Al3NPAs (space group Imm2), -2% biaxial strain in the (001) plane by PBEsol0 => calculated band-gap energy 1.43 eV
ZnTeO3 (space group Pbca) by DFT-r2SCAN => calculated band-gap energy 4.01 eV